compound; space group; case; theory; frequency at 50% cumulative lattice thermal conductivity [cm⁻¹]; frequency at 90% cumulative lattice thermal conductivity [cm⁻¹]
monoclinic ZnAl2SiO6; C2/c; at 300 K; r²SCAN; 65; 297
orthorhombic rhodium(III) sulfide; Pbcn; at 600 K; r²SCAN; 84; 139
linnaeite (tricobalt tetrasulfide); -; at 300 K; r²SCAN; 78; 183
triclinic magnesium hexafluoroarsenate; P-1; at 300 K; r2SCAN+rVV10; 50; 147
monoclinic Ba2CdBr6; P21/c; at 300 K; r2SCAN+rVV10; 21; 73
orthorhombic La2Te2S; Cmc21; at 300 K; r2SCAN+rVV10; 37; 94
orthorhombic CaSF; Cmce; at 600 K; r²SCAN; 85; 199
tetragonal ZnBeO2; I-42d; at 300 K; r²SCAN; 78; 176
Hg2CdS3; Cmc21; at 300 K; r2SCAN+rVV10; 30; 101
monoclinic ScSbSe3; P21/m; at 300 K; r2SCAN+rVV10; 32; 90
rhombohedral Sr3RuO6; R-3; at 600 K; r²SCAN; 48; 134
orthorhombic Ni3O4; Cmmm; at 600 K; r2SCAN+U; 104; 287
tetragonal Ag2ZnGeSe4; I-4; at 300 K; r²SCAN; 32; 95
orthorhombic Mg3HgO4; Pmn21; at 600 K; r²SCAN; 63; 269
orthorhombic Tb2GeB2O8; Pbcn; at 600 K; r²SCAN; 59; 428
LaZrO2N; Pnma; at 300 K; r²SCAN; 62; 278